r²SCAN gives the neodymium cobalt germanide Nd2CoGe2 (C2/m, monoclinic) an elastic modulus c11 of 102 GPa, an elastic modulus c12 of 49.1 GPa, an elastic modulus c13 of 32.4 GPa, an elastic modulus c22 of 154 GPa, an elastic modulus c23 of 38.1 GPa and an elastic modulus c33 of 149 GPa.
r²SCAN+U gives CoGaGeO5 (Pnma, orthorhombic) a calculated density of 5.28 g/cm³ and an energy relative to competing phases of 85 meV/atom.
r²SCAN predicts that the (102) face of magnesium hafnium nitride MgHf2N3 (Pnma, orthorhombic) has a surface energy of 1.66 J m-2.
GGA-PBE predicts that CdI2-type cobaltous iodide has a spin moment at the Co site of 1.23 μ_B.
r²SCAN predicts that Nb2IrPd intermetallic (P4/mmm, tetragonal) has a size of the Pd NMR quadrupolar coupling C_Q of 11.5 MHz and a highest-frequency Pd NQR line of 3.46 MHz.
r²SCAN gives the vacancy-hydrogen pair (V_O–H_i) in quartz-type germanium(IV) oxide a charge-state transition level (+/-) referenced to the VBM of 3.70 eV.
r²SCAN gives Hf2Zr intermetallic (I4/mmm, tetragonal) a DOS at E_F with SOC of 1.37 per eV per atom and a cohesion energy calculated with SO coupling of 5.80 eV per atom.
RPBE predicts that the (010) face of Ca2NiCu2 intermetallic (Cmcm, orthorhombic) has a nitrogen adsorption energy calculated with the RPBE functional of -0.57 eV.
PBE0 gives Ga on Zn's site next to N on O's site in InGaZnO4 (P2/m) (an ordered alloy) a binding energy (> 0 is attractive) for Ga_Zn^{+} + N_O^{0} → (Ga_Zn-N_O)^{+} of 0.13 eV and a binding energy (> 0 is attractive) for Ga_Zn^{+} + N_O^{-} → (Ga_Zn-N_O)^{0} of 0.87 eV.
r²SCAN gives CoAl3 intermetallic (P6_3/mmc, hexagonal) a cell volume per atom of 13.8 Å^3/atom.
r²SCAN+U shifted to the HSE06 gap gives the cesium nickel cobalt fluoride Cs2NiCo3F12 (C2/m, monoclinic) a calculated onset–gap separation (E_onset − E_gap) of 0.78 eV, a direct absorption onset at α = 10 μm⁻¹ of 3.10 eV, a linear absorption coefficient (direct transitions, 589 nm) of 0.00 per μm and an ideal solar cell efficiency η (thickness L = 0.5 μm, direct absorption) of 10.3 %.
r²SCAN predicts that Pd9PtZn2 intermetallic (P4/mmm, tetragonal) has a ratio of absorption cross-section to particle volume for a small sphere suspended in water at wavelengths of 400 to 700 nm of 17 μm²/μm³ and a ratio of absorption cross-section to particle volume for a small sphere suspended in water at wavelengths of 700 to 1350 nm of 2.9 μm²/μm³.